DFT results

DFT-PBE run on ZrSiC2 [R3m, no. 160], under uniaxial strain of +1.5% in the [0001] direction finished: hole effective mass m_h* harmonically averaged over directions = 0.758 m₀
PET-OMAD-S (machine-learned potential) run on ZrCO4 [I41/amd, no. 141] finished: bulk modulus B = 215 GPa
DFT-PBE run on VCo2Zn [Fm-3m] finished: ρ = 8.26 g/cm³, E_compound − E_competing phases = -8 meV atom⁻¹, cohesion energy = 4.29 eV/atom, DOS at the Fermi level = 0.53 per eV per atom
DFT-r2SCAN run on Ti2CH [R-3m] finished: formation energy per atom = -0.79 eV/atom